{"compound": "Co-Pt compound Co8Pt", "space_group": "I4/mmm", "method": "PBEsol", "unit cell volume (Z = 2) [Å³]": 198.3}
{"compound": "GeSc2SeTe3", "space_group": "Imm2", "method": "PBEsol", "cell volume V (Z = 2) [Å³]": 374.3}
{"compound": "FeNi3", "space_group": "C2/m", "method": "r²SCAN", "cell volume V [Å³]": 260.6, "number of formula units Z": 6}
{"compound": "Sr-Rh-Ga compound Sr4Rh2Ga3", "space_group": "C2/m", "method": "r²SCAN", "unit-cell volume [Å³]": 481.7, "number of formula units Z": 2}
{"compound": "cesium sodium platinum arsenide CsNaPtAs2", "space_group": "Cmcm", "method": "r²SCAN+rVV10", "conventional cell volume [Å³]": 532.0, "number of formula units Z": 4}
{"compound": "CuAsF4", "space_group": "Cmmm", "method": "CHGNet 0.3.0 (machine-learned potential)", "unit cell volume [Å³]": 168.3, "number of atoms in the cell": 12, "volume per atom [Å³]": 14.02}
{"compound": "CuInGeS4", "space_group": "I-4", "method": "r²SCAN", "cell volume (14 atoms) [Å³]": 313.6}
{"compound": "ScPO4", "space_group": "P2/c", "method": "SevenNet-l3i5+D3(BJ) (machine-learned potential)", "unit-cell volume [Å³]": 113.0, "number of atoms in the cell": 12}
{"compound": "BaMgCu", "space_group": "P-6m2", "method": "HSE06", "volume of the unit cell [Å³]": 95.35, "number of formula units Z": 1}
{"compound": "D1a MoNi4", "method": "LDA", "volume of the conventional unit cell (10 atoms) [Å³]": 109.3}
{"compound": "Cs2ThBr4F2", "space_group": "C2/m", "method": "r²SCAN+rVV10", "conventional cell volume [Å³]": 598.9, "number of formula units Z": 2}
{"compound": "cadmium zinc selenide CdZnSe2", "space_group": "R3m", "method": "PET-MAD-S 1.6+D3(BJ) (machine-learned potential)", "conventional cell volume (hexagonal axes) [Å³]": 605.7, "number of atoms in the cell": 24}
{"compound": "potassium hafnium fluoride KHfF5", "space_group": "Cmcm", "method": "r²SCAN", "conventional cell volume (Z = 4) [Å³]": 479.9}
{"compound": "Sn2Cd2Se3Te", "space_group": "Pm", "method": "AM05", "unit cell volume [Å³]": 255.6, "number of formula units Z": 1}
{"compound": "kesterite-type Cu2MnGeS4", "method": "PET-OMat-S (machine-learned potential)", "unit cell volume (16 atoms) [Å³]": 308.2}
{"compound": "mercury lead selenide HgPbSe2", "space_group": "P-4m2", "method": "r²SCAN", "cell volume [Å³]": 138.1, "number of atoms in the cell": 4}